First-principles data

## ZrTa5Pt2 (P-4m2)
LAK results
conventional cell volume (Z = 1): 145.8 Å³
volume per atom: 18.22 Å³

## In3AlAs4 (Pm)
PET-MAD-S 1.6 (machine-learned potential) results
unit cell volume (8 atoms): 215.6 Å³

## BiMn2F9 (P-3m1)
PET-OMat-S (machine-learned potential) results
volume of the conventional unit cell: 210.1 Å³
number of atoms in the cell: 12

## α-Ti
GFN1-xTB (tight binding) results
unit-cell volume (2 atoms): 36.59 Å³